Computed values

| formula | space group | functional | elastic constant C11 [GPa] | elastic constant C12 [GPa] | elastic constant C13 [GPa] | elastic constant C22 [GPa] | elastic constant C23 [GPa] | elastic constant C33 [GPa] |
|---|---|---|---|---|---|---|---|---|
| Al3Mn4 | C2/m, monoclinic | r²SCAN | 186 | 53.1 | 19.8 | 88.0 | 59.8 | 151 |